DFT results

- Ga1 Rh5 Y2 Zn2 (space group No. 127): r2SCAN absorption cross section per unit volume of a small sphere in water from 400 to 700 nm 19 μm²/μm³, absorption cross section per unit volume of a small sphere in water from 700 to 1350 nm 5.3 μm²/μm³
- Rh3 Y2 Zn1 (space group No. 166): r2SCAN absorption cross section per unit volume of a small sphere in water from 400 to 700 nm 14 μm²/μm³, absorption cross section per unit volume of a small sphere in water from 700 to 1350 nm 4.5 μm²/μm³